First-principles data

a dielectric-dependent hybrid + spin-orbit coupling predicts that the LaScO₃/PbHfₓSn₁₋ₓO₃ (x = 0.75) interface on PbHf₀.₇₅Sn₀.₂₅O₃(001) (remark: this method failed a lab check: barrier for electrons) has an electron barrier from the first layer into the second layer of -1.850 eV.

HSE06 + spin-orbit coupling gives the Zn₀.₀₆₂₅Cd₀.₉₃₇₅S₀.₀₆₂₅Se₀.₉₃₇₅/InₓGa₁₋ₓSb (x = 0.1875) interface on AlSb(110) (remark: this method failed a lab check: barrier for electrons) an electron barrier from the first layer into the second layer of 0.530 eV.

HSE06 + spin-orbit coupling gives the InₓGa₁₋ₓP (x = 0.5)/In₀.₂₅Al₀.₆₂₅Ga₀.₁₂₅As₀.₇₅P₀.₂₅ interface on GaAs(001) an electron barrier from the first layer into the second layer of 0.0575 eV, a hole barrier from the first layer into the second layer of -0.104 eV, a computed E_g(first layer) of 1.94 eV and a computed E_g(second layer) of 1.89 eV.

HSE06 + spin-orbit coupling predicts that the AlₓGa₁₋ₓAs (x = 0.375)/In₀.₆₈₇₅Al₀.₂₅Ga₀.₀₆₂₅As interface on AlAs₀.₆₈₇₅Sb₀.₃₁₂₅(110) has an electron barrier from the first layer into the second layer of -0.180 eV, a hole barrier from the first layer into the second layer of -0.105 eV, a computed E_g(first layer) of 1.229 eV and a computed E_g(second layer) of 0.945 eV.